Calculated properties

| crystal | space group | case | theory | remark | result |
|---|---|---|---|---|---|
| AlNbO4 | C2/c | (010) surface, 10.1 Å film | WC | - | VBM depth below vacuum 7.0 eV |
| V4LiO10 | #1 | - | r²SCAN+U | without scattering by spins | κ_L along a at 300 K (BTE, r2SCAN+U) 1.72 W/m-K; b-axis κ_L at 300 K from the phonon BTE with r2SCAN+U 2.27 W/m-K; κ_L along c at 300 K (r2SCAN+U, phonon BTE) 1.25 W/m-K; r2SCAN+U Boltzmann-transport lattice thermal conductivity κ_l along the highest-κ direction at 300 K 2.28 W/m-K; average lattice thermal conductivity of the isotopically pure crystal at 300 K (BTE, r2SCAN+U) 1.58 W/m-K |
| BiInPd | #216 | - | DFT-r2SCAN | - | ΔH_f -0.3 eV/atom |
| C8H14F2O5 | #2 | - | r²SCAN+rVV10 | - | energy above the hull (EAH) 234 meV atom⁻¹; cohesive energy 4.40 eV/atom; D_calc 1.58 g/cm³ |